| crystal | space group | theory | result |
|---|---|---|---|
| AcBi2 | C2/m | linear response in r2SCAN | electron-phonon coupling λ in r2SCAN 0.55 |
| Zr5MoRu4 | P4/mmm | r2SCAN meta-GGA | volume 17.6 Å³/atom |
| Tl3MoO3F3 | R3 | HSE06 hybrid DFT | calculated band gap 4.08 eV |
| YbCd(OH)2Br2 | P3m1 | r2SCAN+rVV10 | magnetisation 0.015 T; spin polarisation at Fermi level -88 % |
| PbBi2Se4 | R-3m | r2SCAN+rVV10 | electrons per atom (filled shells, Pb 6s) 1.9; band centre from the valence band top (filled shells, Pb 6s) -7.38 eV; electrons per atom (filled shells, Pb 6p) 1.6; electrons per atom (filled shells, Bi 6s) 2.0; band centre from the valence band top (filled shells, Bi 6s) -10.46 eV; electrons per atom (filled shells, Bi 6p) 2.3 |
| Sr2RhPd3Ga4 | P-4m2 | r2SCAN meta-GGA | calculated band gap 0.00 eV |
| Ni8Si2Sb | C2/m | r2SCAN meta-GGA | interband ε2 (0.5 eV) 66; interband ε2 (0.75 eV) 43; interband ε2 (1 eV) 32; interband ε2 (1.25 eV) 30; interband ε2 (1.5 eV) 25; interband ε2 (2 eV) 18 |
| LaHf2Ga2 | I4/mmm | r2SCAN meta-GGA | formation energy -0.42 eV/atom |